First-principles data

| compound | symmetry | functional | result |
|---|---|---|---|
| η-Mn3N2 | - | r2SCAN+rVV10 | cell volume V 104.4 Å³; number of atoms in the cell 10 |
| tetragonal Sc2Pt4InAl | P4/mmm, no. 123 | DFT (PBE) | unit-cell volume 137.2 Å³; number of formula units Z 1 |
| cubic NaCa7 | Im-3m, no. 229 | r2SCAN meta-GGA | conventional cell volume 682.4 Å³; number of formula units Z 2 |
| monoclinic V3Fe2 | C2/m, no. 12 | MACE-MPA-0 (machine-learned potential) | cell volume V 121.1 Å³; number of atoms in the cell 10 |
| orthorhombic ScInN2 | Pmmm, no. 47 | PET-OMAD-S (machine-learned potential) | volume of the conventional unit cell 142.3 Å³; number of formula units Z 3 |
| cubic Mg2Ni | Fm-3m, no. 225 | EAM (force field) | unit-cell volume 265.8 Å³; number of formula units Z 4 |
| orthorhombic SnO2 | Fddd, no. 70 | DFT (PBEsol) | volume of the unit cell (Z = 8) 330.9 Å³; volume per atom 13.79 Å³ |
| tetragonal CsHg2F6 | P4/mmm, no. 123 | HSE06 hybrid DFT | unit cell volume (9 atoms) 176.8 Å³ |